When MnScZr2S6 (R3) is calculated with r2SCAN meta-GGA, the formation energy relative to the convex hull is 83 meV per atom, the cohesive energy is 5.34 eV per atom, the density of states at the Fermi level is 0.29 per eV per atom, the unrenormalised electronic heat capacity coefficient is 7.0 mJ/(mol K²) and the volumetric mass density is 3.76 g/cm3. We ran PBEsol+DMFT on CoAu2In (Pmmm) and found that its electronic specific heat coefficient is 14.540 mJ/(mol K²). We ran r2SCAN meta-GGA on Co2RhIr9 (P4/mmm, tetragonal) and found that its formation energy relative to the convex hull is 35 meV per atom, its cohesive energy is 6.56 eV per atom, its density of states at the Fermi level is 0.91 per eV per atom, its unrenormalised electronic heat capacity coefficient is 25.7 mJ/(mol K²), its volumetric mass density is 19.67 g/cm3 and its E_form (SOC) is 0.014 eV per atom. When Gd2CoAl4Ge2 (I4/mmm, tetragonal) is calculated with r2SCAN meta-GGA, the formation energy relative to the convex hull is 0.0 meV per atom, the cohesive energy is 4.54 eV per atom, the density of states at the Fermi level is 0.22 per eV per atom, the unrenormalised electronic heat capacity coefficient is 4.77 mJ/(mol K²) and the volumetric mass density is 6.24 g/cm3. When CaSnTeO6 (P312, trigonal) is calculated with r2SCAN meta-GGA, the constant-volume heat capacity (Cv, 50 K) is 22.5 J/(mol K), the constant-volume heat capacity (Cv, 100 K) is 63.0 J/(mol K), the constant-volume heat capacity (Cv, 200 K) is 126.9 J/(mol K), the constant-volume heat capacity (Cv, 298 K) is 164.7 J/(mol K), the constant-volume heat capacity (Cv, 600 K) is 206.1 J/(mol K) and the constant-volume heat capacity (Cv, 1000 K) is 217.8 J/(mol K). We ran PBEsol+DMFT on an YVGe(100) slab (P4/nmm, tetragonal) (3.9 Å slab) and found that its electronic specific heat coefficient is 31.35 mJ/(mol K²). When AlB2-type niobium diboride (NbB2) (+4.5% shear, axes [11-20] and [0001]) is calculated with PBEsol+DMFT, the electronic specific heat coefficient is 2.538 mJ/(mol K²). Measurements on unstrained NbB2 (P6/mmm) find a Sommerfeld coefficient of 2.361 mJ/(mol K²). We ran GGA-PBEsol on PdBi2 (Pa-3, cubic) and found that its lowest Γ-point phonon frequency excluding acoustic modes (imaginary reported as negative) is 31.38 1/cm, its direction-averaged CLTE at 300 K is 11.96 10⁻⁶/K, its Grüneisen γ(300 K) is 1.874, its Cp(300 K) is 75.63 J/(mol K) and its entropy at 298.15 K is 143.79 J/(mol K).